Computed values

CoNi2Ga (P4/mmm) by PBEsol+DMFT => γ 45.84 mJ/(mol K²)
amorphous Si82Al18 oxynitride with 73% N by r2SCAN+rVV10 (remark: a learned potential made the glass) => lattice vibrational entropy at 300 K 1.30 k_B per atom, ZPE 108 meV per atom
TaMoC (P3m1, No. 156) by r2SCAN meta-GGA => energy above the convex hull 58 meV per atom, cohesive energy of the solid 7.48 eV atom⁻¹, DOS at the Fermi level 0.34 per eV per atom, bare Sommerfeld coefficient 2.43 mJ/(mol K²), calculated density 12.18 g/cc, formation energy with SOC -0.412 eV atom⁻¹
ordered Sc2Ge0.5Si0.5C (P-6m2, No. 187) by r2SCAN meta-GGA => energy above the convex hull 78 meV per atom, cohesive energy of the solid 5.68 eV atom⁻¹, DOS at the Fermi level 0.17 per eV per atom, bare Sommerfeld coefficient 1.60 mJ/(mol K²), calculated density 3.83 g/cc
Ba2CaTe3 (P-3m1, No. 164) by r2SCAN meta-GGA => minimum optical phonon frequency ω_min at the Γ point (imaginary modes negative) 56.02 cm-1, coefficient of linear expansion at 300 K averaged over the three principal axes 14.98 ×10⁻⁶ K⁻¹, α⊥c(300 K) 15.20 ×10⁻⁶ K⁻¹, CTE ∥ c at 300 K 14.54 ×10⁻⁶ K⁻¹, Gruneisen gamma at 300 K 1.460, Cp at 300 K 149.82 J/(mol K)
Ca2Ga3Si (Cm) by r2SCAN meta-GGA => energy above the convex hull 89 meV per atom, cohesive energy of the solid 3.38 eV atom⁻¹, DOS at the Fermi level 0.34 per eV per atom, bare Sommerfeld coefficient 4.80 mJ/(mol K²), calculated density 4.23 g/cc
NbMnRuGa (F-43m, No. 216) by PBEsol+DMFT => γ 24.952 mJ/(mol K²)
Ca2Pt3GaAl4 (P-4m2, No. 115) by r2SCAN meta-GGA => energy above the convex hull 53 meV per atom, cohesive energy of the solid 4.78 eV atom⁻¹, DOS at the Fermi level 0.45 per eV per atom, bare Sommerfeld coefficient 10.6 mJ/(mol K²), calculated density 7.43 g/cc, formation energy with SOC -0.921 eV atom⁻¹
Y2Sc2Ga2O (I4/mmm, No. 139) by r2SCAN meta-GGA => energy above the convex hull 0.0 meV per atom, cohesive energy of the solid 5.01 eV atom⁻¹, DOS at the Fermi level 0.21 per eV per atom, bare Sommerfeld coefficient 3.43 mJ/(mol K²), calculated density 4.95 g/cc
CuMnTe3 (P-1, No. 2) by r2SCAN meta-GGA => energy above the convex hull 104 meV per atom, cohesive energy of the solid 2.97 eV atom⁻¹, DOS at the Fermi level 0.55 per eV per atom, bare Sommerfeld coefficient 6.45 mJ/(mol K²), calculated density 6.66 g/cc, formation energy with SOC -0.182 eV atom⁻¹
Y7Ir2Te2 (Imm2, No. 44) by r2SCAN meta-GGA => energy above the convex hull 0.0 meV per atom, cohesive energy of the solid 5.35 eV atom⁻¹, DOS at the Fermi level 0.60 per eV per atom, bare Sommerfeld coefficient 15.6 mJ/(mol K²), calculated density 7.05 g/cc, formation energy with SOC -1.014 eV atom⁻¹
Rh8Sn (I4/mmm, No. 139), (0 0 1)-oriented surface, 3.8 Å film by PBEsol+DMFT => γ 59.778 mJ/(mol K²)
wurtzite InAs (P63mc) by r2SCAN+rVV10 => isochoric molar heat capacity at 50 K 18.6 J/(mol K), isochoric molar heat capacity at 100 K 34.0 J/(mol K), isochoric molar heat capacity at 200 K 44.6 J/(mol K), isochoric molar heat capacity at 298 K 47.4 J/(mol K), isochoric molar heat capacity at 600 K 49.2 J/(mol K), isochoric molar heat capacity at 1000 K 49.6 J/(mol K) [measured: InAs (cubic, F-43m): heat capacity 47.78 J/(mol K)]
CrB-type YGe (Cmcm, No. 63) by r2SCAN meta-GGA => isochoric molar heat capacity at 50 K 15.0 J/(mol K), isochoric molar heat capacity at 100 K 34.4 J/(mol K), isochoric molar heat capacity at 200 K 45.2 J/(mol K), isochoric molar heat capacity at 298 K 47.6 J/(mol K), isochoric molar heat capacity at 600 K 49.4 J/(mol K), isochoric molar heat capacity at 1000 K 49.6 J/(mol K)
TaNiPt2 (Pmmn) by r2SCAN+DMFT at 600 K with a fixed double counting => smaller of the magnetic-ion shares of the valence and conduction band edge states in DMFT, taken as 0 when no gap exists or a wide band sets it 0.00 %, electronic heat capacity coefficient by DMFT 4.48 mJ/(mol K²)
U2O2Se (P-3m1) by r2SCAN meta-GGA => energy above the convex hull 0.0 meV per atom, cohesive energy of the solid 6.71 eV atom⁻¹, DOS at the Fermi level 0.04 per eV per atom, bare Sommerfeld coefficient 0.45 mJ/(mol K²), calculated density 10.35 g/cc, formation energy with SOC -2.863 eV atom⁻¹
Sr4RhO6 (R-3c, No. 167) by r2SCAN meta-GGA => S_vib(50 K) 18 J/(mol K), S_vib(100 K) 70 J/(mol K), S_vib(200 K) 179 J/(mol K), S_vib(298 K) 265 J/(mol K), S_vib(600 K) 440 J/(mol K), S_vib(1000 K) 576 J/(mol K)
Ti3Hf (P63/mmc) by PBEsol+DMFT => γ 11.856 mJ/(mol K²)
ordered Ba0.5Sr0.5Sn (Cmcm, No. 63) by r2SCAN meta-GGA => energy above the convex hull 23 meV per atom, cohesive energy of the solid 3.39 eV atom⁻¹, DOS at the Fermi level 0.33 per eV per atom, bare Sommerfeld coefficient 1.58 mJ/(mol K²), calculated density 5.18 g/cc, formation energy with SOC -0.800 eV atom⁻¹
crystalline Au4Al by r2SCAN meta-GGA => ΔV/V on formation from the elements -1.32 %, formation enthalpy -102.45 kJ/mol, formation energy relative to competing phases -6.25 kJ/mol, modulus of elasticity in tension 61.200 GPa, bulk modulus 141.6 GPa, shear modulus G 21.4 GPa
FePd15Cu4 (P4/mmm) by r2SCAN meta-GGA => energy above the convex hull 16 meV per atom, cohesive energy of the solid 4.17 eV atom⁻¹, DOS at the Fermi level 0.97 per eV per atom, bare Sommerfeld coefficient 45.8 mJ/(mol K²), calculated density 11.15 g/cc
RuIrTe6 (P-1, No. 2) by r2SCAN+rVV10 => energy above the convex hull 91 meV per atom, cohesive energy of the solid 3.87 eV atom⁻¹, DOS at the Fermi level 0.44 per eV per atom, bare Sommerfeld coefficient 8.32 mJ/(mol K²), calculated density 8.77 g/cc, formation energy with SOC -0.200 eV atom⁻¹
Hf7Cu10 (Cmce) by r2SCAN, quasi-harmonic to first order, at constant pressure, with the electrons' part, if any => heat capacity at constant pressure at 300 K (r2SCAN) 420 J/(mol K)
PbSe2O5 (P21/c) by r2SCAN meta-GGA => S_vib(50 K) 36.0 J/(mol K), S_vib(100 K) 84.8 J/(mol K), S_vib(200 K) 163.2 J/(mol K), S_vib(298 K) 222.4 J/(mol K), S_vib(600 K) 343.2 J/(mol K), S_vib(1000 K) 440.8 J/(mol K)